Computed values

Calculations on CuOTi₃ (space group Cmcm) with DFT-r2SCAN yield a modulus of rigidity (G) of 93.7 GPa, an elastic modulus (E) of 238 GPa, a Poisson ratio (ν) of 0.27, a theoretical density of 5.71 g/cm3, a bulk modulus B of 172 GPa and a universal anisotropy index A^U of 0.12.
Calculations on BiInSnGeTe6 (space group R3) with r²SCAN+rVV10 yield a B0 of 25 GPa.